DFT (PBE) predicts that xenotime YPO4 (space group #141) has a unit cell volume of 294.3 Å³, a number of formula units Z of 4 and a volume per atom of 12.26 Å³.
HISS+SOC predicts that BeAg2TiSe4 (space group #82) has a unit cell volume of 372.7 Å³ and a number of formula units Z of 2.
DFT (PBEsol) predicts that TiRu2Cu (space group #123) has a unit cell volume (Z = 1) of 53.33 Å³ and a volume per atom of 13.33 Å³.
HSE06+D3(BJ) predicts that AsTe2 (space group #12) has a unit cell volume (Z = 4) of 323.5 Å³.
PET-MAD-S 1.6 (machine-learned potential) gives MgPdZn2 (space group #139) a unit cell volume of 118.4 Å³ and a number of formula units Z of 2.
DFT (PBEsol) gives ordered Ge0.5Si0.5O2 (space group #4) a unit cell volume of 176.8 Å³, a number of atoms in the cell of 12 and a volume per atom of 14.73 Å³.
DFT (r2SCAN) gives Cs2Al[B(OH)4](OH)4 (space group #86) a unit cell volume (Z = 2) of 476.4 Å³ and a volume per atom of 11.91 Å³.
PET-MAD-S 1.6 (machine-learned potential) predicts that HgPb3S2SeTe (space group #107) has a unit cell volume (32 atoms) of 937.9 Å³ and a volume per atom of 29.31 Å³.
r²SCAN+rVV10 gives KLiHgTe2 (space group #119) a unit cell volume (10 atoms) of 304.1 Å³.
r²SCAN-L gives WMoSiGe3 (space group #38) a unit cell volume of 178.4 Å³ and a number of formula units Z of 2.
DFT (PBE) gives ordered Sn0.0625Ge0.0625Si0.875 (space group #111) a unit cell volume (16 atoms) of 343.0 Å³.
DFT (r2SCAN) gives HgCd2ZnSb4 (space group #4) a unit cell volume of 451.2 Å³, a number of formula units Z of 2 and a volume per atom of 28.20 Å³.